First-principles data

1. MgRh5P (space group No. 123): SevenNet-l3i5 (machine-learned potential) single-crystal elastic constant C44 51.84 GPa, Poisson's ratio νH in the Hill approximation 0.359, vL (polycrystal) 5.486 km s⁻¹, transverse acoustic velocity vT in polycrystalline form 2.571 km s⁻¹, Debye temperature from elastic constants 351.3 K
2. MgScV2N (space group No. 123): PET-MAD-S 1.6 (machine-learned potential) single-crystal elastic constant C44 51.68 GPa, Poisson's ratio νH in the Hill approximation 0.303, vL (polycrystal) 7.395 km s⁻¹, transverse acoustic velocity vT in polycrystalline form 3.932 km s⁻¹, Debye temperature from elastic constants 538.9 K
3. Ga4B3P7 (space group R3m): PET-OMAD-S (machine-learned potential) single-crystal elastic constant C44 55.93 GPa, Poisson's ratio νH in the Hill approximation 0.253, empirically predicted hardness HV 9.260 GPa, vL (polycrystal) 6.925 km s⁻¹, transverse acoustic velocity vT in polycrystalline form 3.982 km s⁻¹, Debye temperature from elastic constants 520.4 K
4. Ca2Au (space group I4/mmm): SevenNet-0 (machine-learned potential) single-crystal elastic constant C44 9.59 GPa, Poisson's ratio νH in the Hill approximation 0.324, vL (polycrystal) 2.905 km s⁻¹, transverse acoustic velocity vT in polycrystalline form 1.481 km s⁻¹, Debye temperature from elastic constants 159.3 K
5. FeCuAs2O6 (space group No. 146): PET-OMat-S (machine-learned potential) single-crystal elastic constant C44 16.78 GPa, Poisson's ratio νH in the Hill approximation 0.303, vL (polycrystal) 4.459 km s⁻¹, transverse acoustic velocity vT in polycrystalline form 2.370 km s⁻¹, Debye temperature from elastic constants 334.6 K
6. AgFeSb (space group No. 129): PET-OMat-S (machine-learned potential) single-crystal elastic constant C44 19.68 GPa, Poisson's ratio νH in the Hill approximation 0.353, vL (polycrystal) 3.616 km s⁻¹, transverse acoustic velocity vT in polycrystalline form 1.725 km s⁻¹, Debye temperature from elastic constants 217.9 K
7. BaSrScRuO6 (space group No. 216): DFT (PBEsol) (remark: not the ground state) single-crystal elastic constant C44 81.42 GPa, maximum site-projected spin moment 1.409 μ_B, Poisson's ratio νH in the Hill approximation 0.261, vL (polycrystal) 6.841 km s⁻¹, transverse acoustic velocity vT in polycrystalline form 3.890 km s⁻¹, Debye temperature from elastic constants 549.5 K
8. Co4Fe (space group R-3m): MACE-MPA-0 (machine-learned potential) single-crystal elastic constant C44 49.56 GPa, Poisson's ratio νH in the Hill approximation 0.334, vL (polycrystal) 5.232 km s⁻¹, transverse acoustic velocity vT in polycrystalline form 2.614 km s⁻¹, Debye temperature from elastic constants 390.3 K
9. Ba2Ca2O2SeTe (space group No. 156): SevenNet-0 (machine-learned potential) single-crystal elastic constant C44 16.72 GPa, Poisson's ratio νH in the Hill approximation 0.347, vL (polycrystal) 3.848 km s⁻¹, transverse acoustic velocity vT in polycrystalline form 1.864 km s⁻¹, Debye temperature from elastic constants 201.1 K
10. CsScCdCl6 (space group P312): PET-OMat-S (machine-learned potential) single-crystal elastic constant C44 5.07 GPa, Poisson's ratio νH in the Hill approximation 0.326, vL (polycrystal) 2.839 km s⁻¹, transverse acoustic velocity vT in polycrystalline form 1.442 km s⁻¹, Debye temperature from elastic constants 147.6 K
11. CsCrS2O8 (space group No. 147): DFT (PBEsol) single-crystal elastic constant C44 23.45 GPa, maximum site-projected spin moment 2.766 μ_B, MCA energy (positive for easy-axis anisotropy) 0.003 meV per atom, uniaxial magnetocrystalline anisotropy constant Ku (positive for easy axis) 0.033 MJ/m³, orbital contribution to the magnetic moment of the most magnetic element -0.040 μ_B, Poisson's ratio νH in the Hill approximation 0.188